Within r2SCAN meta-GGA, Ir3Si2 (space group P-3m1) is found to have a unit-cell volume of 70.55 Å³ and a number of formula units Z of 1.

Within DFT (PBEsol), OsSe2 (space group P4_2/mnm) is found to have a unit-cell volume of 120.1 Å³, a number of formula units Z of 2 and a volume per atom of 20.01 Å³.

CaRuRhSi2 (space group I-4m2) was studied in r2SCAN meta-GGA, where its unit-cell volume (Z = 2) equals 167.3 Å³ and its volume per atom equals 16.73 Å³.

Within SevenNet-0 (machine-learned potential), Nb6BiSb (space group Pm-3) is found to have a unit-cell volume (Z = 1) of 153.3 Å³ and a volume per atom of 19.16 Å³.

Al2Ga2P3As (space group Fmm2) was studied in GAM, where its unit-cell volume equals 687.7 Å³ and its number of formula units Z equals 4.

Within r²SCAN+rVV10, GdIn4Te5 (space group I4/m) is found to have a unit-cell volume (Z = 2) of 624.8 Å³.

Within r2SCAN meta-GGA, Ti2Cu3Ru (space group Cmmm) is found to have a unit-cell volume (12 atoms) of 160.5 Å³ and a volume per atom of 13.37 Å³.

BaTa2F6 (space group P-31m) was studied in HISS+SOC, where its unit-cell volume equals 134.8 Å³ and its number of formula units Z equals 1.